DFT results

compound & space group & system & method & maximum S²σ/τ at 300 K [×10¹⁰ W/(m K² s)] & maximum S²σ/τ at 600 K [×10¹⁰ W/(m K² s)] & maximum S²σ/τ at 900 K [×10¹⁰ W/(m K² s)] \\
\hline
Ba2VN3 & Cmce & valence-band holes & r2SCAN + spin-orbit coupling & 6.6 & 16 & 21 \\